First-principles data

When Sr₂P₂Se₆ in P2₁/c, no. 14 is calculated with r2SCAN+rVV10, the electron effective mass m* along a direction tilted 26° from the reciprocal axis a* is 0.62 mₑ, the effective electron mass at 26° to the c direction is 2.5 mₑ and the effective electron mass in the b direction is 3.1 mₑ.
We ran r2SCAN+rVV10 on germanium(II) sulfide (GeS) in P4/m, no. 83 and found that its m_n* parallel to the (001) plane is 0.72 mₑ and its effective mass of electrons along the crystallographic c axis is 0.65 mₑ.